Computed values

ordered Ba0.8Sr0.2F2 (I4/m); r2SCAN; vibrational free energy at 50 K 34 meV atom⁻¹; vibrational free energy at 100 K 31 meV atom⁻¹; vibrational free energy at 200 K 15 meV atom⁻¹; vibrational free energy at 298 K -13 meV atom⁻¹; vibrational free energy at 600 K -138 meV atom⁻¹; vibrational free energy at 1000 K -364 meV atom⁻¹
orthorhombic-I HfO2 (Pbca); r2SCAN; vibrational free energy at 50 K 68 meV atom⁻¹; vibrational free energy at 100 K 67 meV atom⁻¹; vibrational free energy at 200 K 59 meV atom⁻¹; vibrational free energy at 298 K 43 meV atom⁻¹; vibrational free energy at 600 K -40 meV atom⁻¹; vibrational free energy at 1000 K -205 meV atom⁻¹
ordered CdTe0.5S0.5 (I-42d); r2SCAN+rVV10; vibrational free energy at 50 K 24 meV atom⁻¹; vibrational free energy at 100 K 17 meV atom⁻¹; vibrational free energy at 200 K -11 meV atom⁻¹; vibrational free energy at 298 K -49 meV atom⁻¹; vibrational free energy at 600 K -210 meV atom⁻¹; vibrational free energy at 1000 K -483 meV atom⁻¹
BaPdO2 (Cmcm); r2SCAN; vibrational free energy at 50 K 50 meV atom⁻¹; vibrational free energy at 100 K 46 meV atom⁻¹; vibrational free energy at 200 K 32 meV atom⁻¹; vibrational free energy at 298 K 8 meV atom⁻¹; vibrational free energy at 600 K -104 meV atom⁻¹; vibrational free energy at 1000 K -309 meV atom⁻¹
Ca3Mo2Si3O12 (Ia-3d); r2SCAN+U; vibrational free energy at 50 K 81 meV atom⁻¹; vibrational free energy at 100 K 81 meV atom⁻¹; vibrational free energy at 200 K 74 meV atom⁻¹; vibrational free energy at 298 K 61 meV atom⁻¹; vibrational free energy at 600 K -11 meV atom⁻¹; vibrational free energy at 1000 K -160 meV atom⁻¹
Na2Sb2(C2O4)F6 (C2/c); r2SCAN; vibrational free energy at 50 K 72 meV atom⁻¹; vibrational free energy at 100 K 69 meV atom⁻¹; vibrational free energy at 200 K 56 meV atom⁻¹; vibrational free energy at 298 K 34 meV atom⁻¹; vibrational free energy at 600 K -67 meV atom⁻¹; vibrational free energy at 1000 K -255 meV atom⁻¹
tetragonal BaO2 (I4/mmm); r2SCAN; vibrational free energy at 50 K 46 meV atom⁻¹; vibrational free energy at 100 K 43 meV atom⁻¹; vibrational free energy at 200 K 26 meV atom⁻¹; vibrational free energy at 298 K 0.0 meV atom⁻¹; vibrational free energy at 600 K -121 meV atom⁻¹; vibrational free energy at 1000 K -338 meV atom⁻¹
AgMnSnSe4 (Imma); r2SCAN; vibrational free energy at 50 K 23 meV atom⁻¹; vibrational free energy at 100 K 17 meV atom⁻¹; vibrational free energy at 200 K -8 meV atom⁻¹; vibrational free energy at 298 K -44 meV atom⁻¹; vibrational free energy at 600 K -199 meV atom⁻¹; vibrational free energy at 1000 K -465 meV atom⁻¹
K3Eu(PO4)2 (P2_1/m); r2SCAN; vibrational free energy at 50 K 74 meV atom⁻¹; vibrational free energy at 100 K 72 meV atom⁻¹; vibrational free energy at 200 K 60 meV atom⁻¹; vibrational free energy at 298 K 40 meV atom⁻¹; vibrational free energy at 600 K -53 meV atom⁻¹; vibrational free energy at 1000 K -231 meV atom⁻¹
TiFeRhGa (F-43m); r2SCAN; vibrational free energy at 50 K 39 meV atom⁻¹; vibrational free energy at 100 K 37 meV atom⁻¹; vibrational free energy at 200 K 25 meV atom⁻¹; vibrational free energy at 298 K 2 meV atom⁻¹; vibrational free energy at 600 K -110 meV atom⁻¹; vibrational free energy at 1000 K -318 meV atom⁻¹
ZnIn2Te3S (P1); r2SCAN+rVV10; vibrational free energy at 50 K 23 meV atom⁻¹; vibrational free energy at 100 K 16 meV atom⁻¹; vibrational free energy at 200 K -10 meV atom⁻¹; vibrational free energy at 298 K -48 meV atom⁻¹; vibrational free energy at 600 K -207 meV atom⁻¹; vibrational free energy at 1000 K -479 meV atom⁻¹
MoTeO6 (R-3); r2SCAN; vibrational free energy at 50 K 75 meV atom⁻¹; vibrational free energy at 100 K 74 meV atom⁻¹; vibrational free energy at 200 K 67 meV atom⁻¹; vibrational free energy at 298 K 53 meV atom⁻¹; vibrational free energy at 600 K -24 meV atom⁻¹; vibrational free energy at 1000 K -180 meV atom⁻¹
Ra2MgCl6 (P2_1/c); r2SCAN+rVV10; vibrational free energy at 50 K 26 meV atom⁻¹; vibrational free energy at 100 K 20 meV atom⁻¹; vibrational free energy at 200 K -4 meV atom⁻¹; vibrational free energy at 298 K -40 meV atom⁻¹; vibrational free energy at 600 K -191 meV atom⁻¹; vibrational free energy at 1000 K -452 meV atom⁻¹
Mg8Pt4B (Fd-3m); r2SCAN; vibrational free energy at 50 K 37 meV atom⁻¹; vibrational free energy at 100 K 34 meV atom⁻¹; vibrational free energy at 200 K 16 meV atom⁻¹; vibrational free energy at 298 K -12 meV atom⁻¹; vibrational free energy at 600 K -139 meV atom⁻¹; vibrational free energy at 1000 K -365 meV atom⁻¹
CsZn2(BO3)Cl2 (R32); r2SCAN; vibrational free energy at 50 K 64 meV atom⁻¹; vibrational free energy at 100 K 59 meV atom⁻¹; vibrational free energy at 200 K 41 meV atom⁻¹; vibrational free energy at 298 K 14 meV atom⁻¹; vibrational free energy at 600 K -103 meV atom⁻¹; vibrational free energy at 1000 K -313 meV atom⁻¹
LaMgSn2 (I-42m); r2SCAN; vibrational free energy at 50 K 20 meV atom⁻¹; vibrational free energy at 100 K 14 meV atom⁻¹; vibrational free energy at 200 K -13 meV atom⁻¹; vibrational free energy at 298 K -52 meV atom⁻¹; vibrational free energy at 600 K -214 meV atom⁻¹; vibrational free energy at 1000 K -490 meV atom⁻¹
LaRhP (I41md); r2SCAN; vibrational free energy at 50 K 29 meV atom⁻¹; vibrational free energy at 100 K 24 meV atom⁻¹; vibrational free energy at 200 K 2 meV atom⁻¹; vibrational free energy at 298 K -30 meV atom⁻¹; vibrational free energy at 600 K -173 meV atom⁻¹; vibrational free energy at 1000 K -422 meV atom⁻¹
EuSbO4 (P21/c); r2SCAN; vibrational free energy at 50 K 66 meV atom⁻¹; vibrational free energy at 100 K 64 meV atom⁻¹; vibrational free energy at 200 K 55 meV atom⁻¹; vibrational free energy at 298 K 39 meV atom⁻¹; vibrational free energy at 600 K -48 meV atom⁻¹; vibrational free energy at 1000 K -219 meV atom⁻¹
In3AsP2 (Cc); r2SCAN+rVV10; vibrational free energy at 50 K 34 meV atom⁻¹; vibrational free energy at 100 K 29 meV atom⁻¹; vibrational free energy at 200 K 9 meV atom⁻¹; vibrational free energy at 298 K -21 meV atom⁻¹; vibrational free energy at 600 K -156 meV atom⁻¹; vibrational free energy at 1000 K -393 meV atom⁻¹
orthorhombic LuMnO3; r2SCAN+U; vibrational free energy at 50 K 63 meV atom⁻¹; vibrational free energy at 100 K 61 meV atom⁻¹; vibrational free energy at 200 K 52 meV atom⁻¹; vibrational free energy at 298 K 34 meV atom⁻¹; vibrational free energy at 600 K -54 meV atom⁻¹; vibrational free energy at 1000 K -228 meV atom⁻¹
Ag3Ge5P6 (I-43m); r2SCAN; vibrational free energy at 50 K 38 meV atom⁻¹; vibrational free energy at 100 K 34 meV atom⁻¹; vibrational free energy at 200 K 16 meV atom⁻¹; vibrational free energy at 298 K -12 meV atom⁻¹; vibrational free energy at 600 K -138 meV atom⁻¹; vibrational free energy at 1000 K -365 meV atom⁻¹
SrLa2Te4 (I-42d); r2SCAN+rVV10; vibrational free energy at 50 K 17 meV atom⁻¹; vibrational free energy at 100 K 9 meV atom⁻¹; vibrational free energy at 200 K -20 meV atom⁻¹; vibrational free energy at 298 K -62 meV atom⁻¹; vibrational free energy at 600 K -234 meV atom⁻¹; vibrational free energy at 1000 K -523 meV atom⁻¹
LiHSO4 (P2_1/c); r2SCAN+rVV10; vibrational free energy at 50 K 126 meV atom⁻¹; vibrational free energy at 100 K 124 meV atom⁻¹; vibrational free energy at 200 K 116 meV atom⁻¹; vibrational free energy at 298 K 103 meV atom⁻¹; vibrational free energy at 600 K 34 meV atom⁻¹; vibrational free energy at 1000 K -104 meV atom⁻¹
Ba2YOsO6 (Fm-3m); r2SCAN; vibrational free energy at 50 K 54 meV atom⁻¹; vibrational free energy at 100 K 52 meV atom⁻¹; vibrational free energy at 200 K 39 meV atom⁻¹; vibrational free energy at 298 K 17 meV atom⁻¹; vibrational free energy at 600 K -88 meV atom⁻¹; vibrational free energy at 1000 K -283 meV atom⁻¹
mückeite (BiCuNiS3); r2SCAN; vibrational free energy at 50 K 37 meV atom⁻¹; vibrational free energy at 100 K 33 meV atom⁻¹; vibrational free energy at 200 K 15 meV atom⁻¹; vibrational free energy at 298 K -13 meV atom⁻¹; vibrational free energy at 600 K -141 meV atom⁻¹; vibrational free energy at 1000 K -369 meV atom⁻¹
Ti2AlC (R-3m); r2SCAN; vibrational free energy at 50 K 64 meV atom⁻¹; vibrational free energy at 100 K 63 meV atom⁻¹; vibrational free energy at 200 K 56 meV atom⁻¹; vibrational free energy at 298 K 40 meV atom⁻¹; vibrational free energy at 600 K -44 meV atom⁻¹; vibrational free energy at 1000 K -211 meV atom⁻¹
AgNiF3 (Pnma); r2SCAN+U; vibrational free energy at 50 K 41 meV atom⁻¹; vibrational free energy at 100 K 38 meV atom⁻¹; vibrational free energy at 200 K 22 meV atom⁻¹; vibrational free energy at 298 K -4 meV atom⁻¹; vibrational free energy at 600 K -124 meV atom⁻¹; vibrational free energy at 1000 K -341 meV atom⁻¹
MnZrF6 (R-3); r2SCAN+U; vibrational free energy at 50 K 47 meV atom⁻¹; vibrational free energy at 100 K 44 meV atom⁻¹; vibrational free energy at 200 K 28 meV atom⁻¹; vibrational free energy at 298 K 4 meV atom⁻¹; vibrational free energy at 600 K -111 meV atom⁻¹; vibrational free energy at 1000 K -321 meV atom⁻¹
ordered Hg0.5Zn0.5Se (Pna2_1); r2SCAN+rVV10; vibrational free energy at 50 K 22 meV atom⁻¹; vibrational free energy at 100 K 14 meV atom⁻¹; vibrational free energy at 200 K -14 meV atom⁻¹; vibrational free energy at 298 K -53 meV atom⁻¹; vibrational free energy at 600 K -218 meV atom⁻¹; vibrational free energy at 1000 K -496 meV atom⁻¹